Compound; Symmetry; Method; Result
ZrAuCuIn; F4̄3m, cubic; r2SCAN meta-GGA; electrical resistivity at 300 K 29.0 μΩ·cm
Ca₂WN₃; P1̄, triclinic; r2SCAN meta-GGA; "average QTAIM atomic volume of Ca 12.9 Å3; average QTAIM atomic volume of W 13.7 Å3; average QTAIM atomic volume of N 17.3 Å3"